Computed values

| formula | space group | theory | result |
|---|---|---|---|
| RbPuWO6 | Imma | DFT-r2SCAN | hole mass along the b-axis 3.2 m₀; effective mass of holes in the c direction 8.8 m₀; a-axis hole mass m_h,a 14 m₀ |
| Ra2LuBiO6 | Fm-3m | r2SCAN shifted to the HSE06 gap | threshold energy for direct absorption of 10 per micrometer 3.95 eV; direct absorption coefficient at 589 nm 0.00 per μm; ideal solar cell efficiency for a 0.5 μm thick absorber with direct absorption only 2.5 % |
| Hg2CdTe2Se | Cmc21 | r2SCAN+rVV10 | electric field gradient V_zz at Cd -2.61 ×10²¹ V/m²; electric field gradient asymmetry η at the cadmium nucleus 0.86; electric field gradient V_zz at Te -8.31 ×10²¹ V/m²; electric field gradient asymmetry η at the tellurium nucleus 0.16; electric field gradient V_zz at Se 4.10 ×10²¹ V/m²; electric field gradient asymmetry η at the selenium nucleus 0.92 |
| Ba3Nb4O12 | Im-3m | DFT-r2SCAN | λ_e-ph 0.23; proportion of the total e-ph coupling strength λ carried by the three lowest-lying branches 3 %; superconducting T_c 0.00 K; anisotropic superconducting transition temperature 0.00 K; electronic specific heat coefficient γ including electron-phonon enhancement 11 mJ/(K² mol of formula units); Fermi-level density of states g(E_F) summed over spin 0.20 per eV per atom |